Calculated properties

* TiWRuCu (P4mm): DFT-PBEsol unit cell volume (4 atoms) 56.34 Å³
* TiWC (P3m1): rVV10 cell volume 38.35 Å³, number of formula units Z 1
* SrRu2Sn2 (I4/mmm): TM unit cell volume (Z = 2) 225.0 Å³, volume per atom 22.50 Å³
* Zr2Fe2GeSi (Pmc21): DFT (r2SCAN) cell volume V 189.6 Å³, number of atoms in the cell 12
* TiPdAu (I4mm): vdW-DF-cx unit cell volume 94.38 Å³, number of atoms in the cell 6
* Ga3AlAs2P2 (Cmm2): DFT-PBEsol volume of the conventional unit cell (16 atoms) 342.6 Å³, volume per atom 21.41 Å³
* Sn5SbTe4 (I4/mmm): r2SCAN+rVV10 unit cell volume (Z = 2) 618.0 Å³, volume per atom 30.90 Å³
* indium selenoiodide (P3m1): HSE06+D3 unit-cell volume 95.30 Å³, number of formula units Z 1, volume per atom 31.77 Å³
* AuCrTe4 (P2/m): r2SCAN+rVV10 unit-cell volume (Z = 1) 166.1 Å³
* LiAg2VO4 (I-42m): DFT (r2SCAN) unit cell volume (16 atoms) 210.4 Å³
* LiTiSe2 (R-3m): PET-OMat-S (machine-learned potential) unit cell volume (hexagonal axes) 227.0 Å³, number of formula units Z 3
* LiAgBi2Se4 (P2/m): DFT (r2SCAN) unit cell volume 197.0 Å³, number of atoms in the cell 8
* γ-indium monoselenide (R3m): PET-MAD-S 1.6+D3(BJ) (machine-learned potential) conventional cell volume (hexagonal axes, Z = 6) 351.5 Å³, volume per atom 29.29 Å³
* RhAl4 (R-3m): DFT-PBEsol cell volume V (hexagonal axes, Z = 3) 230.1 Å³
* CsHgOF (C2/m): hybrid DFT (HSE06) cell volume 464.8 Å³, number of formula units Z 4
* Pb2Al2O5 (Immm): DFT-PBEsol unit cell volume 367.7 Å³, number of formula units Z 2, volume per atom 20.43 Å³
* TaIr3 (I4/mmm): optB88-vdW cell volume V (16 atoms) 244.1 Å³, volume per atom 15.25 Å³
* 2H-SiGe: MACE-MPA-0 (machine-learned potential) unit cell volume 87.48 Å³, number of formula units Z 2, volume per atom 21.87 Å³
* orthorhombic perovskite lanthanum chromium oxide: DFT (r2SCAN) (remark: not the ground state) conventional cell volume 237.2 Å³, number of formula units Z 4, volume per atom 11.86 Å³
* YFeAl11 (C2/m): DFT (r2SCAN) unit cell volume 426.7 Å³, number of formula units Z 2
* Ga2AlB2P5 (Cm): hybrid DFT (HSE06) unit cell volume 329.1 Å³, number of formula units Z 2
* tin(IV) sulfide (R-3m): r2SCAN+rVV10 unit cell volume (hexagonal axes) 231.7 Å³, number of atoms in the cell 9, volume per atom 25.74 Å³
* rock-salt HgO (Fm-3m): r2SCAN+rVV10 cell volume 113.0 Å³, number of formula units Z 4, volume per atom 14.12 Å³
* Cu3Al2InSe6 (C2): PET-MAD-S 1.6+D3(BJ) (machine-learned potential) cell volume V 525.0 Å³, number of formula units Z 2
* Mg3ZrAg4 (P4/mmm): DFT (LDA) unit-cell volume 141.3 Å³, number of atoms in the cell 8
* Ba2Pt(OH)8 (Pbca): DFT (r2SCAN) unit cell volume (76 atoms) 777.5 Å³
* Cd4S3Se (Cm): DFT-PBEsol unit cell volume 408.2 Å³, number of formula units Z 2
* Mo2TiTe6 (C2/m): rev-vdW-DF2 volume of the unit cell 470.6 Å³, number of formula units Z 2
* Pb3Nb2O8 (R-3m): DFT-PBEsol volume of the conventional unit cell (hexagonal axes) 621.0 Å³, number of atoms in the cell 39, volume per atom 15.92 Å³
* Lu2FeB6 (Pbam): DFT (r2SCAN) unit-cell volume (36 atoms) 347.8 Å³, volume per atom 9.660 Å³
* Fe6CoGe (P4/mmm): PET-OMat-S (machine-learned potential) unit cell volume 93.48 Å³, number of atoms in the cell 8, volume per atom 11.68 Å³
* corundum-type thallium sesquioxide: DFT (r2SCAN) unit-cell volume (hexagonal axes) 431.7 Å³, number of atoms in the cell 30, volume per atom 14.39 Å³